Task: estimate the HSE06+D3(BJ) result for a nanosheet of Ge$_{3}$As$_{2}$P (C2/m) (1-layer).
Answer: surface ionization energy 5.9 eV

Task: estimate the DFT (r2SCAN) result for Zn$_{9}$Ga$_{2}$Al (P4/mmm).
Answer: volume-normalized absorption cross section of a small nanosphere in water (400–700 nm) 5.9 μm²/μm³ and volume-normalized absorption cross section of a small nanosphere in water (700–1350 nm) 0.38 μm²/μm³

Q: What does r2SCAN+rVV10 give for C$_{12}$H$_{7}$CuF$_{5}$N (P$\bar{1}$)?
A: The n(N 2p) per atom summed over filled states is 3.2, the VBM-referenced center of mass of the occupied N 2p partial DOS is -5.50 eV, the n(H 1s) per atom summed over filled states is 0.6, the VBM-referenced center of mass of the occupied H 1s partial DOS is -6.41 eV, the n(Cu 3d) per atom summed over filled states is 9.7 and the VBM-referenced center of mass of the occupied Cu 3d partial DOS is -1.02 eV.

Task: estimate the DFT (PBEsol) result for RaCrF$_{6}$ (R$\bar{3}$m).
Answer: net magnetization 0.2 Bohr magnetons per atom

Task: estimate the SCAN result for Sn$_{2}$ZrPbO$_{6}$ (P4mm).
Answer: directional harmonic mean hole mass ⟨1/m$_{h}$*⟩⁻¹ 0.786 m₀

Q: What does revTPSS give for TiRhCu2 (I4/mmm)?
A: The density of states within about 0.2 eV of the Fermi energy is 0.410 states/eV per atom and the average v$_{F}$ is 3.858 10⁵ m/s.

Q: What does r2SCAN+rVV10 give for AgTi$_{2}$Te$_{4}$ (P2/m)?
A: The Fermi-level density of states g(E$_{F}$) in the presence of SOC is 0.51 per eV per atom.

Task: estimate the DFT (r2SCAN) result for Ca2LuSe3 (P-3m1).
Answer: reflectance at a wavelength of 450 nm 12 %, reflectance at a wavelength of 550 nm 6 %, reflectance at a wavelength of 633 nm 6 % and reflectance at a wavelength of 650 nm 9 %

Q: What does r2SCAN+rVV10 give for CsNaMoS$_{4}$ (P2$_{1}$/m)?
A: The principal component of the electric field gradient at the cesium site is 4.10 ×10²¹ V/m², the Cs-site field-gradient asymmetry parameter is 0.90, the absolute value of the nuclear quadrupole coupling constant of cesium is 0.340 MHz, the highest zero-field quadrupole resonance frequency of the Cs nuclei is 0.067 MHz, the principal component of the electric field gradient at the sodium site is 0.52 ×10²¹ V/m² and the Na-site field-gradient asymmetry parameter is 0.67.

Q: What does DFT (r2SCAN) give for Sc3MnRu4 (P4/mmm)?
A: The plasma energy is 5.17 eV, the r.m.s. Fermi speed is 5.30 ×10⁵ m/s, the bulk resistivity × electron mean free path is 10.9 ×10⁻¹⁶ Ω m², the ħω_p,min is 3.98 eV, the ħω_p (max) is 5.67 eV and the resistivity × MFP along the best axis is 9.24 ×10⁻¹⁶ Ω m².

Task: estimate the DD-RSH-CAM with spin-orbit coupling result for BaAu$_{2}$SiSe$_{4}$ (C222$_{1}$).
Answer: calculated smallest vertical gap relative to the band gap E$_{g}$, both from DD-RSH-CAM 0.26 eV

Task: estimate the SevenNet-0 (machine-learned potential) result for ScPtCu$_{2}$ (P4/mmm) (remark: doubtful: it relaxed to a cell whose proportions differ from the given one's by over 8%).
Answer: minimum optical phonon frequency ω$_{min}$ at the Γ point (imaginary modes negative) 96.26 cm-1

Q: What does rVV10 give for the point defect Se$_\text{Br}$ in HfTiBr$_{6}$ (P$\bar{3}$1m) (5.56% Se substitution)?
A: The density of states within about 0.4 eV of the Fermi energy is 0.396 states/eV per atom, the spin polarisation near the Fermi level is 35.14 %, the M$_{tot}$ per cell is 0.996 μB and the maximum local spin moment is 1.054 μB.

Task: estimate the r2SCAN+rVV10 result for KPuTeS (R3m).
Answer: shortest Pu–S distance 2.85 Å, shortest Pu–Te distance 3.12 Å and shortest K–S distance 3.27 Å

Q: What does hybrid DFT (HSE06) give for Y$_{2}$CrO$_{6}$(110) surface (C2/c) (outermost layer O (out of 4 O), subsurface O, Cr, O, 3 O (out of 4 O) and Y, from the bulk band edges)?
A: The surface electron affinity χ is 5.7 eV.

Q: What does DFT (r2SCAN) give for CaScIn$_{2}$ (P4/mmm)?
A: The imaginary part of the interband dielectric function at 3 eV is 12 and the imaginary part of the interband dielectric function at 5 eV is 6.5.

Q: What does DFT (r2SCAN) give for HfTaB$_{4}$ (Immm)?
A: The reflectance at a wavelength of 450 nm is 44 %, the reflectance at a wavelength of 550 nm is 55 %, the reflectance at a wavelength of 633 nm is 61 % and the reflectance at a wavelength of 650 nm is 62 %.

Task: estimate the r2SCAN+rVV10 result for the 155Gd Mössbauer spectrum of GdPaTe$_{4}$ (Imm2).
Answer: Gd isomer shift relative to the SmPd$_{3}$ source 0.61 mm/s, Gd quadrupole interaction eQV_zz 2.07 mm/s, principal component of the electric field gradient at the gadolinium site 4.70 ×10²¹ V/m² and Gd-site field-gradient asymmetry parameter 0.77

Task: estimate the DFT (r2SCAN) result for Sc$_{11}$Ag$_{4}$Al$_{9}$ (Cmmm).
Answer: orbital-resolved DOS at E$_{F}$ for Sc 3d (eV⁻¹ per Sc atom) 0.81, orbital-resolved DOS at E$_{F}$ for Ag 4d (eV⁻¹ per Ag atom) 0.072 and orbital-resolved DOS at E$_{F}$ for Al 3p (eV⁻¹ per Al atom) 0.23

Q: What does DFT (r2SCAN) give for Ti$_{3}$Ga$_{2}$Al(110) surface (Cmmm) (outermost layer Al, subsurface Ti and, on the other side, outermost layer Ti, subsurface Ga, Ti and Ga)?
A: The average surface energy is 1.97 J/m^2 and the mean tensile surface stress averaged over in-plane directions is 2.0 N/m.

Q: What does r2SCAN + spin-orbit coupling give for La$_{4}$N$_{2}$S$_{3}$ (Pnnm)?
A: The relaxation-time-normalized electrical conductivity of the undoped crystal at 900 K is 0.0012 ×10¹⁸ per Ω m s.

Task: estimate the r2SCAN+rVV10 result for C$_{14}$H$_{15}$NO$_{3}$ (P2$_{1}$).
Answer: principal component of the electric field gradient at the nitrogen site -9.57 ×10²¹ V/m², N-site field-gradient asymmetry parameter 0.13, absolute value of the nuclear quadrupole coupling constant of nitrogen 4.73 MHz and highest zero-field quadrupole resonance frequency of the N nuclei 3.70 MHz

Task: estimate the DFT (r2SCAN) result for RbFe$_{3}$Te$_{3}$(101) surface (P2$_{1}$/m).
Answer: vacuum work function 4.0 eV

Q: What does r2SCAN + spin-orbit coupling give for holes in Ba$_{2}$GeAs$_{2}$ (P2$_{1}$/c) (remark: The undoped crystal's own electrons and holes change the coefficient by 10 μV/K or more up to 10¹⁸ per cm³ at 600 K and up to 10¹⁹ at 900 K, and the second set's often at heavier doping and lower temperature too. Those values, of which some even have their sign reversed, hang on the gap, and on giving electrons and holes the same relaxation time. r2SCAN usually makes a gap too narrow. HSE06 gives these bands a gap of 0.91 eV)?
A: The 300 K Seebeck coefficient when doped to 1e+18 carriers per cubic centimeter is 476 uV/K, the 300 K Seebeck coefficient when doped to 1e+19 carriers per cubic centimeter is 283 uV/K, the 300 K Seebeck coefficient when doped to 1e+20 carriers per cubic centimeter is 126 uV/K and the 300 K Seebeck coefficient when doped to 1e+21 carriers per cubic centimeter is 57 uV/K.